WC run on vanadium tantalum phosphide (VTaP2) (space group P-3m1, No. 164), on the lattice of VWP2 (remark: doubtful) finished: avg. Fermi velocity v_F = 2.831 10⁵ m/s
r2SCAN+rVV10 run on Au-Cu-Zn compound AuCu2Zn (space group Pmmm, No. 47) finished: avg. Fermi velocity v_F = 10.27 10⁵ m/s
rev-vdW-DF2 run on MgAu2Sn (space group P4/mmm) (remark: doubtful) finished: avg. Fermi velocity v_F = 11.35 10⁵ m/s